{"formula": "LaGaOS2", "sg": "Pca2_1, no. 29", "xc": "r²SCAN", "r.m.s. amplitude of vibration of lanthanum parallel to the a axis at 298 K [Å]": 0.074, "√⟨u_b²⟩ of La at 298 K [Å]": 0.084, "√⟨u_c²⟩ of La at 298 K [Å]": 0.074, "r.m.s. amplitude of vibration of gallium parallel to the a axis at 298 K [Å]": 0.099, "√⟨u_b²⟩ of Ga at 298 K [Å]": 0.084, "√⟨u_c²⟩ of Ga at 298 K [Å]": 0.094}
{"formula": "HfO(C2O4)", "sg": "C2/c, no. 15", "xc": "r2SCAN+rVV10", "theoretical density [g/cc]": 3.42, "energy relative to competing phases [meV per atom]": 164, "cohesion energy [eV per atom]": 6.61}
{"formula": "Rb2US2Cl4", "sg": "C2/m", "xc": "r2SCAN+rVV10", "formation energy per atom [eV per atom]": -1.86}
{"formula": "Y3Pt2ZnIn3", "sg": "P-62m", "xc": "r²SCAN", "interband contribution to ε2 at 3 eV": 14, "interband contribution to ε2 at 5 eV": 6.7}
{"formula": "Ba2GdMoO6", "sg": "C2/m, no. 12", "xc": "r2SCAN+U", "shear modulus [GPa]": 64.8, "modulus of elasticity in tension [GPa]": 168, "Poisson ratio (ν)": 0.30, "theoretical density [g/cc]": 6.83, "bulk modulus of elasticity [GPa]": 139, "universal anisotropy index (5G_V/GR + KV/KR − 6)": 0.62}
{"formula": "Ag2AlBS4", "sg": "I-4, no. 82", "case": "+0.75% biaxial strain in the (001) plane", "xc": "MACE-MPA-0 (machine-learned potential)", "atomic volume [Å^3/atom]": 19.1}
{"formula": "amorphous 57.1TiO2–28.6HfO2–14.3La2O3 (mol%)", "xc": "r2SCAN+rVV10", "remark": "a learned potential made the glass; this method failed its lab check; its conductivities tend to be low", "thermal conductivity at 300 K from Allen-Feldman theory [W m-1 K-1]": 0.843, "300 K thermal diffusivity [mm²/s]": 0.347}
{"formula": "KLiNb2S6", "sg": "R3, no. 146", "xc": "r²SCAN", "a-axis length [Å]": 6.216, "unit-cell edge length c [Å]": 23.24, "theoretical density [g/cc]": 2.718, "average nearest-neighbor distance [Å]": 2.443, "shortest bond length from K to its first coordination sphere [Å]": 3.229, "longest K–neighbour distance in the first coordination sphere [Å]": 3.241}
{"formula": "cubic TiRu(110) on an orthorhombic Si2CN4(100) substrate", "xc": "r2SCAN+rVV10", "shortest interatomic distance across the interface [Å]": 2.06, "interfacial dipole [eV]": -0.124}
{"formula": "AgMg2InS4", "sg": "I-42m, no. 121", "xc": "r²SCAN", "electron effective mass [mₑ]": 0.25}
{"formula": "CsRb2Cl3", "sg": "P-3m1", "xc": "HSE", "calculated VBM–CBM gap [eV]": 6.31}
{"formula": "FeBe5", "sg": "F-43m, no. 216", "case": "(110) facet, outermost layer FeBe3, subsurface 2 Be", "xc": "r²SCAN", "workfunction [eV]": 4.44}